Calculated properties

Be8Si8Sb15Se (space group C2)
functional: HSEsol
net magnetic moment: 0.00 μB per formula unit

MoCu2Al (space group F-43m)
functional: r2SCAN
remark: another spin order may be lower
net magnetic moment: 1.98 μB per formula unit

BaMgO2 (space group P3121)
functional: r2SCAN+rVV10
net magnetic moment: 0.00 μB per formula unit

Li2CuNbSe2S2 (space group Cmm2)
functional: r2SCAN
net magnetic moment: 0.00 μB per formula unit

Cu4TaO4 (space group P2)
functional: r2SCAN
net magnetic moment: 0.00 μB per formula unit

Hf5N6 (space group P-3m1)
functional: r2SCAN
net magnetic moment: 0.00 μB per formula unit

Fe2Ni3 (space group C2/m)
functional: r2SCAN+rVV10
net magnetic moment: 7.93 μB per formula unit

CoTi4S8 (space group C2/m)
functional: r2SCAN
net magnetic moment: 1.50 μB per formula unit